interfacial Na interstitial in the graded model of SiO₂ on Si(001) (1.69×10¹⁴ atoms/cm²) was studied in r2SCAN (remark: energies inside the insulator are largely the cost of charging the slab; a lone dopant may differ; an idealized interface; this method failed its lab check), where its ΔE (main interface site → interstitial site in Si interior) equals 2.64 eV, its energy at an interstitial site in the interface with respect to the main interfacial site equals 0.00 eV and its relative energy of an interstitial in the bulk of SiO₂ (main interface site as zero) equals 1.31 eV.
tetragonal PbTiO₃ (100) covered by cubic BaMoO₃ (100) was studied in r²SCAN+rVV10, where its closest atomic contact across the interface equals 1.98 Å and its interfacial dipole shift equals -2.50 eV.
hexagonal Hf₅ZnBi₃ [P6₃/mcm] was studied in r2SCAN, where its real part of the dielectric constant at a wavelength of 633 nm equals -0.78 and its imaginary relative permittivity (2nk) at 633 nm equals 23.
Within r2SCAN, thiospinel CuFeCr₄S₈ is found to have a total magnetic moment per atom of 0.50 μ_B/atom. Experiment gives Fe0.5Cu0.5Cr2S4 (alloy, cation-ordered spinel, F-43m) a saturation moment per atom of 0.247 μB (298 K, room temperature, not low-temperature saturation, vibrating sample magnetometer).